Simulation summary

Mg₂Pb (space group Fm-3m)
functional: LAK
conventional cell volume: 338.3 Å³
number of formula units Z: 4

Nb3CP2 (space group P-3m1)
functional: GGA-PBEsol
cell volume V (Z = 1): 85.37 Å³
volume per atom: 14.23 Å³

PbGa₂O₄ (space group Ama2)
functional: r²SCAN
cell volume: 424.2 Å³
number of formula units Z: 4

PbSnSSe (space group Cm)
functional: GGA-PBEsol
unit cell volume: 622.3 Å³
number of formula units Z: 6

Ni4Cu3Si (space group I4/mmm)
functional: r²SCAN
volume of the conventional unit cell (Z = 2): 172.6 Å³

Sc₂O₃ (space group R-3)
functional: PET-OMat-S (machine-learned potential)
unit cell volume (hexagonal axes): 378.6 Å³
number of atoms in the cell: 30

TiVSi₂ (space group Immm)
functional: PET-OMat-S (machine-learned potential)
cell volume V: 110.6 Å³
number of formula units Z: 2

NaMoO₃ (space group R-3c)
functional: GGA-PBEsol
unit-cell volume (hexagonal axes, Z = 6): 342.9 Å³

Cs₂PdHg₂Cl₈ (space group C2/m)
functional: SevenNet-l3i5 (machine-learned potential)
unit cell volume: 876.0 Å³
number of atoms in the cell: 26
volume per atom: 33.69 Å³

CsZnScS₃ (space group Cmcm)
functional: r2SCAN+rVV10
cell volume (Z = 4): 589.9 Å³

Pt₂CuAl (space group I4/mmm)
functional: HSE
unit cell volume: 110.2 Å³
number of atoms in the cell: 8

Sc6Se2Te7 (space group C2/m)
functional: rev-vdW-DF2
unit cell volume (30 atoms): 857.6 Å³
volume per atom: 28.59 Å³

LiAlO₂ (space group R-3m)
functional: DFT-LDA
unit-cell volume (hexagonal axes): 114.2 Å³
number of formula units Z: 3
volume per atom: 9.519 Å³

Ti₁₂Co₁₃ZnAl₃₃ (space group P4/mmm)
functional: r²SCAN
volume of the conventional unit cell: 814.8 Å³
number of atoms in the cell: 59

HfZr₃Ti₂Ni₂ (space group I4mm)
functional: GGA-PBEsol
cell volume V (16 atoms): 279.7 Å³

L21 Co₂TiGa
functional: optB88-vdW
unit cell volume: 197.1 Å³
number of formula units Z: 4